DFT results

Crystal, Symmetry, System, Functional, Median energy of the optical transitions [eV]
KNiO6I, P312, +2.4% uniaxial strain along [0001], mTASK, 4.743